Ti₃WN₆ (space group No. 36); PBEsol, harmonic; lowest Γ-point optical phonon frequency (PBEsol, negative if imaginary) -27 cm⁻¹; ω_max(Γ) (PBEsol, no NAC) 937 cm⁻¹; PBEsol frequency of the softest cell-doubling mode (negative values denote imaginary modes) -48 cm⁻¹; largest imaginary phonon frequency from PBEsol (shown as negative, 0 if none) -48 cm⁻¹; ω_max (PBEsol phonons) 949 cm⁻¹